Simulation summary

crystal, space group, system, functional, result
tetragonal Al2AsBi, "I-42d, #122", -, GGA-PBEsol, volume 27.0 Å³/atom
KIrTe2, P-3m1, -, HISS, calculated band gap 1.85 eV
TiNb2Al9, Fmmm, "neutral Nb vacancy, 36-atom cell", HSE, density of states within about 0.4 eV of the Fermi level 0.250 states/eV per atom
monoclinic In2Ga2SiTe4, "C2, #5", -, HSE, calculated least direct gap 1.71 eV
Li2Ga, Cmcm, +2% uniaxial strain along [010], r²SCAN, "density of states within about 0.2 eV of the Fermi level 0.219 states/eV per atom; energy relative to the unstrained cell 1.060 meV/atom; uniaxial stress, positive in tension 0.920 GPa"
orthorhombic ordered InAs0.25Sb0.75, "Pmm2, #25", -2% biaxial strain parallel to (001), PBEsol+D3(BJ), calculated band gap 0.00 eV
CrRhPt, I4mm, -, r²SCAN, colour CIELAB (L*) 85; colour CIELAB (a*) 0.00; colour CIELAB (b*) 1; colour CIELAB (C*) 1
hexagonal Ba3MoN3, "P63/m, #176", -, r2SCAN+rVV10, field gradient Vzz (Ba) 6.38 ×10²¹ V/m²; field gradient's asymmetry (Ba) 0.19; quadrupole coupling size (Ba) 36.4 MHz; highest NQR line (Ba) 18.3 MHz; field gradient Vzz (Mo) 30.2 ×10²¹ V/m²; field gradient's asymmetry (Mo) 0.00
monoclinic Ti3Co2NiSi3, "Cm, #8", +1.5% biaxial strain parallel to (001), GGA-PBEsol, "density of states within about 0.2 eV of the Fermi level 0.680 states/eV per atom; energy relative to the unstrained cell 3.610 meV/atom; mean in-plane stress, positive in tension 2.266 GPa"
cubic CaPt4Ge12, "Im-3, #204", -, r²SCAN, shear modulus 13.4 GPa; Young's modulus 38.5 GPa; Poisson ratio 0.44; density 8.66 g/cm³; hydrostatic bulk modulus 113 GPa; universal anisotropy index 3.8
AgAl3As2Te2, P-4m2, carriers: electrons, HSE, "least vertical distance from the electrons' band to the next, near its edge, in HSE06, up to 5 eV 0.10 eV"
monoclinic Sn3Pb3Si4Ge2, "Cm, #8", -, r²SCAN, mean distance from Sn to its 4 nearest neighbours 2.720 Å; mean distance from Pb to its 4 nearest neighbours 2.768 Å